Simulation summary

GFN1-xTB (tight binding) gives monoclinic In3BN4 in Pm a cell volume V (Z = 1) of 114.2 Å³.

DFT (r2SCAN) gives trigonal lanthanum borogermanate in P3_1 a cell volume V (Z = 3) of 292.6 Å³ and a volume per atom of 12.19 Å³.

DFT (r2SCAN) gives orthorhombic Zr3ZnN in Cmcm a cell volume V of 342.2 Å³, a number of formula units Z of 4 and a volume per atom of 17.11 Å³.

hybrid DFT (HSE06) gives NdPaC2 in P2/m a cell volume V (Z = 4) of 286.2 Å³ and a volume per atom of 17.89 Å³.

DFT (r2SCAN) predicts that cubic Ta6InBi in Pm-3 has a cell volume V (8 atoms) of 151.7 Å³.

DFT-PBE predicts that Cs2NaBiI6 in Fm-3m has a cell volume V (40 atoms) of 1962 Å³ and a volume per atom of 49.05 Å³.

DFT-PBE gives hexagonal Zr6PtGa2 in P-62m a cell volume V of 186.6 Å³ and a number of formula units Z of 1.

DFT (r2SCAN) gives D022 NbGa3 a cell volume V (8 atoms) of 125.4 Å³.

DFT-PBE gives triclinic Rb3Ag2AuC6N6 in P-1 a cell volume V of 494.8 Å³ and a number of formula units Z of 1.

DFT (r2SCAN) gives rhombohedral cadmium(II) sulfide in R3m a cell volume V (hexagonal axes) of 914.0 Å³ and a number of formula units Z of 18.

WC gives rhombohedral Zn5SSe4 in R3m a cell volume V (hexagonal axes) of 651.8 Å³, a number of formula units Z of 3 and a volume per atom of 21.73 Å³.

DFT (r2SCAN) predicts that Nb2MnRu in Fm-3m has a cell volume V (16 atoms) of 240.4 Å³.

DFT-PBEsol predicts that tetragonal YbSnWO6 in P4mm has a cell volume V of 119.6 Å³ and a number of formula units Z of 1.

PET-MAD-S 1.6 (machine-learned potential) predicts that monoclinic AgAlMo2O8 in P2/c has a cell volume V of 273.2 Å³, a number of atoms in the cell of 24 and a volume per atom of 11.39 Å³.

MACE-MPA-0 (machine-learned potential) predicts that rhombohedral MgScInSiO6 in R3 has a cell volume V (hexagonal axes) of 316.5 Å³ and a number of atoms in the cell of 30.

DFT-PBE gives trigonal titanium monocarbide in P3m1 a cell volume V of 82.25 Å³ and a number of formula units Z of 3.

DFT-PBEsol gives orthorhombic InGaAsP in Pmm2 a cell volume V of 95.83 Å³, a number of formula units Z of 1 and a volume per atom of 23.96 Å³.

DFT (r2SCAN) gives GaAl2P2Sb in I-4m2 a cell volume V of 278.0 Å³ and a number of formula units Z of 2.

DFT (r2SCAN) gives monoclinic NaNiF5 in C2/c a cell volume V of 349.2 Å³ and a number of formula units Z of 4.

DFT-PBEsol predicts that hexagonal ScCuSi in P-62m has a cell volume V of 135.6 Å³ and a number of formula units Z of 3.

DFT (r2SCAN) gives hexagonal LuNiP in P6_3/mmc a cell volume V (12 atoms) of 191.2 Å³ and a volume per atom of 15.93 Å³.

PET-MAD-S 1.6+D3(BJ) (machine-learned potential) gives hexagonal BeAl2P2S in P-6m2 a cell volume V of 110.2 Å³ and a number of formula units Z of 1.

r2SCAN+rVV10 predicts that monoclinic LiBaBiS3 in P2_1/m has a cell volume V of 304.8 Å³ and a number of formula units Z of 2.

PET-OMAD-S (machine-learned potential) gives monoclinic TaNb2N3 in Cm a cell volume V (12 atoms) of 127.9 Å³.